Ra2MnWO6 (Fm-3m) by r2SCAN+U → magnitude of the Mn spin magnetic moment with spin-orbit coupling 4.30 Bohr magnetons
rhombohedral GeTe, Ge-site Ta (Ta$_{Ge}$), under the most favorable growth conditions for the defect by r2SCAN+rVV10 with HSE06 band edges → formation energy in the +3 charge state with the Fermi level at the valence band maximum 1.79 eV, formation energy in the +2 charge state with the Fermi level at the valence band maximum 1.95 eV, formation energy in the +1 charge state with the Fermi level at the valence band maximum 2.21 eV, formation energy in the 0 charge state with the Fermi level at the valence band maximum 2.65 eV, formation energy in the -2 charge state with the Fermi level at the valence band maximum 4.04 eV, formation energy in the -3 charge state with the Fermi level at the valence band maximum 4.96 eV